DFT results

compound	symmetry	method	mean atomic volume [A^3/atom]
LaRuZn	P-62m	GGA-PBEsol	19.4
Y2RhSi	Amm2	r2SCAN meta-GGA	21.9
RaCa2As2	P-3m1	r2SCAN+rVV10	33.8
YMgSn2	I-42m	r2SCAN meta-GGA	25.0
Cd4SSe3	Pmm2	MACE-MPA-0 (machine-learned potential)	29.2
Na3Sr2TaO6	C2/m	PBE0	14.3
FrBaSb	Pnma	r2SCAN+rVV10	48.1
Pd6Au5As	Immm	r2SCAN meta-GGA	16.1
Sc4C2As	Cmcm	r2SCAN meta-GGA	16.1
BaAl2GeS6	P1	r2SCAN meta-GGA	23.6
Y3NiPdCuAl3	P-6	r2SCAN meta-GGA	19.0
SrPd2GaSi	P4/nmm	r2SCAN meta-GGA	19.2
D019 Ti3In	P63/mmc	r2SCAN meta-GGA	18.0
Cd3ZnS4	P-43m	SG4	23.3
Rb3Tl3CoBr8	R-3m	r2SCAN+U+rVV10	38.5
Lu3O4	Fd-3m	r2SCAN meta-GGA	14.6